Simulation summary

| formula | space group | system | functional | thermopower at 300 K for a doping level of 1e+18 cm⁻³ [μV K⁻¹] | thermopower at 300 K for a doping level of 1e+19 cm⁻³ [μV K⁻¹] | thermopower at 300 K for a doping level of 1e+20 cm⁻³ [μV K⁻¹] | thermopower at 300 K for a doping level of 1e+21 cm⁻³ [μV K⁻¹] |
|---|---|---|---|---|---|---|---|
| InVO2(SeO3)2 | Pm | conduction electrons | r2SCAN + SOC | -726 | -528 | -328 | -117 |